According to HSE06+D3, tetragonal RhSn$_2$ intermetallic in I4/mcm has a unit cell volume of 222.5 Å³, a number of formula units Z of 4 and a volume per atom of 18.54 Å³. At the SevenNet-l3i5 (machine-learned potential) level, tetragonal NbIr$_5$Ga$_4$ intermetallic in P4/mmm shows a unit cell volume (10 atoms) of 148.3 Å³. According to r²SCAN, Ni3Pd3S8 in R-3m has a unit cell volume (hexagonal axes, 42 atoms) of 693.4 Å³. At the PET-OMAD-S (machine-learned potential) level, Hf2Ni2SnGe in P-4m2 shows a unit cell volume of 103.9 Å³ and a number of formula units Z of 1. According to GGA-PBEsol, monoclinic Sr$_2$MgB$_2$O$_6$ in C2/m has a unit cell volume (22 atoms) of 246.2 Å³. At the PET-OMat-S (machine-learned potential) level, tetragonal ordered Sc$_{0.5}$Al$_{0.5}$N in P4/mmm shows a unit cell volume (4 atoms) of 40.84 Å³. According to r2SCAN+rVV10, triclinic potassium pentafluorodistannate(II) (KSn$_2$F$_5$) in P$\bar{1}$ has a unit cell volume (16 atoms) of 289.1 Å³. At the GGA-PBEsol level, tetragonal Hf$_8$W intermetallic in I4/mmm shows a unit cell volume of 372.6 Å³, a number of atoms in the cell of 18 and a volume per atom of 20.70 Å³. At the r2SCAN+rVV10 level, Mg(HF)2(BF4)2 in P-1 shows a unit cell volume of 158.1 Å³ and a number of formula units Z of 1. According to r²SCAN, monoclinic yttrium copper indium germanide (Y$_6$Cu$_6$InGe$_2$) in C2/m has a unit cell volume (Z = 2) of 605.1 Å³. According to r²SCAN, Gd7ScNb8O32 in C2 has a unit cell volume (96 atoms) of 1198 Å³. At the MACE-MPA-0 (machine-learned potential) level, PdPtS2 in I4122 shows a unit cell volume of 307.3 Å³ and a number of formula units Z of 4. At the GGA-PBEsol level, orthorhombic W$_2$PtPd$_3$ intermetallic in Pmm2 shows a unit cell volume (6 atoms) of 88.14 Å³. At the HSE level, tetragonal nickel chromium oxide (Ni$_2$CrO$_5$) in I4$_1$/amd shows a unit cell volume of 371.5 Å³ and a number of formula units Z of 4. At the SevenNet-0 (machine-learned potential) level, trigonal silver copper antimonide (Ag$_8$CuSb$_3$) in P3m1 shows a unit cell volume (Z = 1) of 248.9 Å³. According to r2SCAN-L, tetragonal Mg$_2$NbPd$_3$ intermetallic in P4/mmm has a unit cell volume (Z = 1) of 95.62 Å³ and a volume per atom of 15.94 Å³. According to r²SCAN, trigonal Mg$_3$B$_4$O in P$\bar{3}$m1 has a unit cell volume (48 atoms) of 454.1 Å³. At the r²SCAN level, orthorhombic barium tetraborate (BaB$_4$O$_7$) in Pmn2$_1$ shows a unit cell volume (24 atoms) of 212.9 Å³. According to PBE+U, monoclinic osmium iron oxide (Os$_2$FeO$_6$) in P2$_1$/c has a unit cell volume of 197.3 Å³, a number of atoms in the cell of 18 and a volume per atom of 10.96 Å³. At the r2SCAN+rVV10 level, CsCl-type ScPd shows a unit cell volume (2 atoms) of 35.34 Å³ and a volume per atom of 17.67 Å³. At the r2SCAN+rVV10 level, PdV2Se2S4 in C2/m shows a unit cell volume (18 atoms) of 332.1 Å³. According to r²SCAN, tetragonal ScIn$_2$Ga intermetallic in P4/mmm has a unit cell volume (4 atoms) of 83.32 Å³ and a volume per atom of 20.83 Å³. According to SevenNet-l3i5 (machine-learned potential), orthorhombic potassium scandium hafnium oxide (KScHf$_2$O$_6$) in Amm2 has a unit cell volume of 280.0 Å³ and a number of atoms in the cell of 20. At the r²SCAN level, rhombohedral NaCa$_3$SbO$_6$ in R$\bar{3}$c shows a unit cell volume (hexagonal axes, Z = 6) of 855.4 Å³ and a volume per atom of 12.96 Å³. According to MACE-MPA-0 (machine-learned potential), tetragonal yttrium titanium aluminum oxide (YTiAl$_2$O$_6$) in I$\bar{4}$2m has a unit cell volume of 196.2 Å³ and a number of formula units Z of 2. According to DFT-LDA, NbWMo4 in Cmmm has a unit cell volume of 185.9 Å³ and a number of formula units Z of 2. At the GGA-PBEsol level, Zr2SiGe in Pmn21 shows a unit cell volume (8 atoms) of 142.4 Å³. According to r²SCAN, orthorhombic sodium lead lutetium oxide (NaPbLuO$_4$) in Pmc2$_1$ has a unit cell volume of 184.2 Å³ and a number of formula units Z of 2. According to PET-MAD-S 1.6 (machine-learned potential), monoclinic Ag$_3$Cd$_2$HgP$_3$S$_{12}$ in C2 has a unit cell volume (42 atoms) of 1032 Å³ and a volume per atom of 24.58 Å³. At the PBE+D3(BJ) level, AuBiCl4 in C2/m shows a unit cell volume (12 atoms) of 346.1 Å³ and a volume per atom of 28.84 Å³. At the GGA-PBEsol level, rhombohedral strontium tin antimonide (SrSn$_2$Sb$_2$) in R$\bar{3}$m shows a unit cell volume (hexagonal axes) of 470.0 Å³ and a number of formula units Z of 3. At the HSE06+D3 level, CaCo4(TeO3)4Cl2 in C2/c shows a unit cell volume of 1404 Å³, a number of atoms in the cell of 92 and a volume per atom of 15.26 Å³.